Formula, Symmetry, Theory, Remark, Undoped Seebeck coefficient with scattering by density of states (600 K) [μV/K], Undoped Seebeck coefficient with scattering by density of states (900 K) [μV/K]
Sr3As4, "Fdd2, orthorhombic", r2SCAN with spin–orbit coupling, "The undoped crystal's own electrons and holes change the coefficient by 10 μV/K or more up to 10¹⁸ per cm³ at 600 K and up to 10¹⁹ at 900 K, and the second set's often at heavier doping and lower temperature too. Those values, of which some even have their sign reversed, hang on the gap, and on giving electrons and holes the same relaxation time. r2SCAN usually makes a gap too narrow. HSE06 gives these bands a gap of 1.12 eV", -652, -443
Bi2O2Se, C2/c, r2SCAN with spin–orbit coupling, "The undoped crystal's own electrons and holes change the coefficient by 10 μV/K or more up to 10¹⁸ per cm³ at 900 K, and the second set's often at heavier doping and lower temperature too. Those values hang on the gap, and on giving electrons and holes the same relaxation time. r2SCAN usually makes a gap too narrow. HSE06 gives these bands a gap of 1.41 eV", -932, -624